Computed values

BaMgBiSb (barium magnesium bismuth antimonide) (space group I4/mmm) by r²SCAN+rVV10 → cohesive energy per atom 3.26 eV atom⁻¹, unrenormalized Sommerfeld coefficient γ_0 1.48 mJ/(mol K²), D_calc 6.18 g cm⁻³, SOC-corrected formation energy -0.920 eV atom⁻¹
In-Ga-Bi compound In9Ga2Bi (space group P4/mmm) by r²SCAN → cohesive energy per atom 2.40 eV atom⁻¹, electronic DOS g(E_F) 0.45 per eV per atom, unrenormalized Sommerfeld coefficient γ_0 12.8 mJ/(mol K²), D_calc 7.46 g cm⁻³, SOC-corrected formation energy 0.059 eV atom⁻¹
Ti-W-Mn compound TiWMn2 (space group P4/mmm) by r²SCAN → cohesive energy per atom 4.83 eV atom⁻¹, electronic DOS g(E_F) 0.24 per eV per atom, unrenormalized Sommerfeld coefficient γ_0 2.28 mJ/(mol K²), D_calc 10.84 g cm⁻³, SOC-corrected formation energy -0.049 eV atom⁻¹
Cr-Rh-Ir compound Cr4Rh3Ir2 (space group C2/m) by r²SCAN → cohesive energy per atom 5.11 eV atom⁻¹, electronic DOS g(E_F) 0.84 per eV per atom, unrenormalized Sommerfeld coefficient γ_0 17.73 mJ/(mol K²), D_calc 12.2 g cm⁻³, SOC-corrected formation energy -0.169 eV atom⁻¹
Ag2Br13 (silver bromide) (space group P-1) by r²SCAN+rVV10 → cohesive energy per atom 1.79 eV atom⁻¹, electronic DOS g(E_F) 0.32 per eV per atom, unrenormalized Sommerfeld coefficient γ_0 11.4 mJ/(mol K²), D_calc 4.75 g cm⁻³
PdAu3F9 (space group Cc) by r²SCAN → cohesive energy per atom 2.79 eV atom⁻¹, electronic DOS g(E_F) 0.07 per eV per atom, unrenormalized Sommerfeld coefficient γ_0 2.2 mJ/(mol K²), D_calc 7.11 g cm⁻³, SOC-corrected formation energy -1.080 eV atom⁻¹
Sn2TeSe (space group R-3m) by r²SCAN+rVV10 → cohesive energy per atom 3.38 eV atom⁻¹, electronic DOS g(E_F) 0.006 per eV per atom, unrenormalized Sommerfeld coefficient γ_0 0.060 mJ/(mol K²), D_calc 6.32 g cm⁻³, SOC-corrected formation energy -0.338 eV atom⁻¹
BiP5 (bismuth phosphide) (space group P21/m) by r²SCAN → cohesive energy per atom 3.16 eV atom⁻¹, electronic DOS g(E_F) 0.03 per eV per atom, unrenormalized Sommerfeld coefficient γ_0 0.42 mJ/(mol K²), D_calc 4.54 g cm⁻³, SOC-corrected formation energy 0.071 eV atom⁻¹
Co-Ir compound Co5Ir (space group C2/m) by r²SCAN → cohesive energy per atom 5.12 eV atom⁻¹, electronic DOS g(E_F) 0.86 per eV per atom, unrenormalized Sommerfeld coefficient γ_0 12.18 mJ/(mol K²), D_calc 11.51 g cm⁻³, SOC-corrected formation energy 0.009 eV atom⁻¹
Yb5Sn3 (space group I4/mcm) by r²SCAN → cohesive energy per atom 3.22 eV atom⁻¹, electronic DOS g(E_F) 1.71 per eV per atom, unrenormalized Sommerfeld coefficient γ_0 32.24 mJ/(mol K²), D_calc 8.59 g cm⁻³, SOC-corrected formation energy -0.746 eV atom⁻¹
In-Sn compound In3Sn (space group I4/mmm) by r²SCAN → cohesive energy per atom 2.55 eV atom⁻¹, electronic DOS g(E_F) 0.45 per eV per atom, unrenormalized Sommerfeld coefficient γ_0 4.28 mJ/(mol K²), D_calc 7.22 g cm⁻³, SOC-corrected formation energy 0.063 eV atom⁻¹
YbTe (space group Fm-3m) by r²SCAN+rVV10 → cohesive energy per atom 4.21 eV atom⁻¹, electronic DOS g(E_F) 0.44 per eV per atom, unrenormalized Sommerfeld coefficient γ_0 2.06 mJ/(mol K²), D_calc 8.27 g cm⁻³, SOC-corrected formation energy -1.801 eV atom⁻¹